trigonal Y$_2$ZrN$_3$ [P-3m1, trigonal] by WC => average DOS within approximately ±0.2 eV of the Fermi level 0.192 states/eV per atom
4H-SiC [P6$_3$mc, hexagonal], chromium dopant on a carbon site, Wyckoff position 2a (0, 0, 0.19) by DD-RSH-CAM (remark: further charges may be stable) => zero-phonon line energy E$_{ZPL}$ for capture of a hole by the defect with charge 0 2.60 eV, Franck-Condon shift d$_{FC}$ for capture of a hole by a center of charge 0 0.37 eV, mean phonon energy E$_{ph}$ for capture of a hole by the 0 charge state 64 meV, lower bound on the electron–phonon coupling strength (Huang–Rhys S) for hole capture at defect charge 0 5.7, classical activation barrier to radiationless hole capture at a centre of charge 0 3.40 eV, luminescence band maximum for radiative capture of a hole by the defect with charge 0 2.24 eV
monoclinic YWN$_3$ [C2/c, monoclinic], interstitial hydrogen atom by HSE06 => (0/1+) thermodynamic transition level above the valence band edge 2.74 eV, (0/1+) thermodynamic transition level below the conduction band edge 0.63 eV, (1-/0) thermodynamic transition level above the valence band edge 3.07 eV, (1-/0) thermodynamic transition level below the conduction band edge 0.31 eV
monoclinic KTl$_3$F$_6$ [P2$_1$/c, monoclinic] by r2SCAN => volume 19.4 Å^3/atom
monoclinic Hf$_2$ZrTiSe$_8$ [P2, monoclinic], +0.8% equibiaxial strain in (100) by rev-vdW-DF2 => strain energy 1.047 meV/atom, half-trace of the in-plane stress tensor (compression negative) 0.988 GPa
hexagonal Ca$_6$InN$_5$ [P6$_3$/mcm, hexagonal] by r²SCAN shifted to the HSE06 gap => static index of refraction (electronic only) 2.29, optical dielectric constant 5.23, RI at 589 nm 2.59, Δn(λ → ∞) 0.135, birefringence at a wavelength of 589 nm 0.191, direct optical absorption onset E$_{onset}$ at 1 μm⁻¹ 1.95 eV
triclinic C$_{24}$H$_{26}$N$_2$O$_2$Si$_2$ [P-1, triclinic] by r²SCAN+rVV10 => volume 10.2 Å^3/atom
Y2ZnPdO6 [P21/c] by r²SCAN shifted to the HSE06 gap => refractive index n for 589 nm light polarised at 49° to the c axis 2.50, RI at 589 nm (vibration direction 14° from a) 2.53, refractive index n$_b$ at 589 nm 2.58
monoclinic Y$_3$Co$_2$In$_3$ [C2/m, monoclinic] by r2SCAN => calculated energy gap 0.00 eV
tetragonal Ba$_2$AuZn$_4$Al$_3$ [P-4m2, tetragonal] by r2SCAN => width of the hyperbolic frequency range 0.00 eV, average imaginary part of the interband relative permittivity (800–2500 nm) 34
monoclinic NaBa$_4$Pu$_3$O$_{12}$ [C2/m, monoclinic] by r²SCAN+U => ⟨V$_{Bader}$⟩(Na) 8.1 Å^3, ⟨V$_{Bader}$⟩(Ba) 24.3 Å^3, ⟨V$_{Bader}$⟩(Pu) 14.4 Å^3, ⟨V$_{Bader}$⟩(O) 15.1 Å^3
monoclinic Zr$_3$Ir$_7$Si$_4$ [C2/m, monoclinic] by r2SCAN => ⟨V$_{Bader}$⟩(Zr) 12.7 Å^3, ⟨V$_{Bader}$⟩(Ir) 19.7 Å^3, ⟨V$_{Bader}$⟩(Si) 9.7 Å^3
tetragonal MgGa$_2$O$_4$ [P4$_1$22, tetragonal], vacancy on the oxygen sublattice, Wyckoff 8d, x = 0.01, y = 0.26, z = 0.75 by DD-RSH-CAM (remark: further charges may be stable) => (1+/2+) thermodynamic transition level above the valence band edge 4.15 eV, (1+/2+) thermodynamic transition level below the conduction band edge 2.22 eV, (0/1+) thermodynamic transition level above the valence band edge 4.19 eV, (0/1+) thermodynamic transition level below the conduction band edge 2.17 eV
cubic Ta$_6$AlSi [Pm-3, cubic] by r2SCAN => ε$_2$ at 0.5 eV excluding the intraband (Drude) term 77, ε$_2$ at 0.75 eV excluding the intraband (Drude) term 47, ε$_2$ at 1 eV excluding the intraband (Drude) term 23, ε$_2$ at 1.25 eV excluding the intraband (Drude) term 25, ε$_2$ at 1.5 eV excluding the intraband (Drude) term 34, ε$_2$ at 2 eV excluding the intraband (Drude) term 23
orthorhombic V$_3$Rh [Immm, orthorhombic] by r2SCAN => 3d orbital population per V atom (occupied states) 3.9, mean energy of the filled vanadium 3d states measured from the Fermi level -1.84 eV, 4d orbital population per Rh atom (occupied states) 8.2, mean energy of the filled rhodium 4d states measured from the Fermi level -3.96 eV
amorphous Hf93Pb7 oxide by r²SCAN+rVV10 (remark: a learned potential made the glass) => site-averaged Hf Born charge 5.00 e, site-averaged O Born charge -2.53 e, site-averaged Pb Born charge 3.27 e
trigonal Be$_6$S$_5$O [P31m, trigonal], +1.6% equibiaxial strain in (0001) by r2SCAN => calculated minimum vertical band gap 4.405 eV
cubic Ca$_2$WInO$_6$ [Fm-3m, cubic], same cell size and shape as Ba$_2$WInO$_6$ by r2SCAN => average nearest-neighbor distance 2.187 angstrom, mean bond length between the Ca site and its 12 nearest neighbours 2.927 angstrom
tetragonal BaAgIn$_2$Sn [I4mm, tetragonal] by r2SCAN => avg. Bader charge (Ba) 1.28 e, avg. Bader charge (Ag) -0.60 e, avg. Bader charge (In) 0.01 e, avg. Bader charge (Sn) -0.70 e
tetragonal Sr$_2$Ni$_4$InSn$_3$ [P-4m2, tetragonal] by r2SCAN => volumetric mass density 7.05 g cm⁻³
cubic LiTaRuSn [F-43m, cubic] by LDA => calculated energy gap 0.66 eV
Y3Sb5O12 [I-43m] by r2SCAN => effective longitudinal optical phonon frequency 54 meV
L12 TaRh$_3$, -1.2% strain applied along the [001] axis by LDA => lowest ω$_{opt}$(Γ) (< 0 if imaginary) 133.6 1/cm
NbS$_2$Br$_2$, tellurium dopant on a bromine site in a sheet, site fraction 1/12 by HSE06 => substitution energy E$_{sub}$ 1.86 eV
hexagonal BaRu$_3$Cu$_2$ [P6/mmm, hexagonal] by r2SCAN => formation energy from the elements 0.39 eV per atom
orthorhombic SnTe [Pnma, orthorhombic] by r²SCAN and r²SCAN+rVV10 => ε(0) 38.2 [experimental value: SnTe (cubic, Fm-3m): static permittivity 1770]
chalcopyrite CuGaTe$_2$, +3% axial strain along [110] at fixed cross-section by HSE06 => lowest ω$_{opt}$(Γ) (< 0 if imaginary) 58.30 1/cm
triclinic CrV$_2$Cl$_6$ [P-1, triclinic] by r²SCAN+U+rVV10 => shortest Cr–Cl distance 2.38 angstrom, shortest V–Cl distance 2.48 angstrom
monoclinic Zn$_2$V$_3$O$_8$ [C2/m, monoclinic], antimony dopant on a vanadium site (site 1 of 2), site fraction 1/6 by r2SCAN => total spin moment per cell 2 Bohr magnetons, largest local magnetic moment (spin contribution) 1.435 Bohr magnetons
triclinic C$_{10}$H$_8$ClN$_3$O$_2$ [P-1, triclinic] by r²SCAN+rVV10 => shear modulus G 4.9 GPa, Young's modulus 12.8 GPa, Poisson's ratio σ 0.31, volumetric mass density 1.55 g cm⁻³, inverse volume compressibility 10.5 GPa, A^U 5.4
trigonal KNaOsF$_6$ [P312, trigonal] by r2SCAN => formation energy from the elements -2.46 eV per atom
rhombohedral Y$_2$CTe [R3m, rhombohedral] by r2SCAN => volume 22.4 Å^3/atom